Calculated properties

[r²SCAN+rVV10] Y2GeCl2 (No. 166): splitting of the top two valence bands = 0.00 eV
[r²SCAN+rVV10] Ge2O3 (R-3): splitting of the top two valence bands = 2.10 eV
[r²SCAN+rVV10] C9H7NaO7 (No. 2): splitting of the top two valence bands = 0.10 eV
[r2SCAN meta-GGA] Ga4Ca3O9 (No. 35): splitting of the top two valence bands = 0.01 eV
[r2SCAN meta-GGA] GaP: splitting of the top two valence bands = 0.00 eV
[r²SCAN+rVV10] C13H18O2S5 (No. 15): splitting of the top two valence bands = 0.02 eV
[r2SCAN meta-GGA] TlLi2NaCl6 (No. 146): splitting of the top two valence bands = 0.00 eV
[r²SCAN+rVV10] InN2H6F3 (No. 12): splitting of the top two valence bands = 0.71 eV
[r²SCAN+rVV10] ZrSm3Rb3Se8 (No. 166): splitting of the top two valence bands = 0.00 eV
[r2SCAN meta-GGA] VLaO4 (No. 125): splitting of the top two valence bands = 0.00 eV
[r²SCAN+rVV10] YRbCs2Br6 (No. 14): splitting of the top two valence bands = 0.00 eV
[r2SCAN meta-GGA] GaBiTeO6 (No. 149): splitting of the top two valence bands = 1.20 eV